Simulation summary

MgTi2Pd9 in P4/mmm, No. 123 | r2SCAN | cell volume per atom: 15 Å^3/atom
LiAg5Br6 in P3m1 | r2SCAN+rVV10 | cell volume per atom: 27 Å^3/atom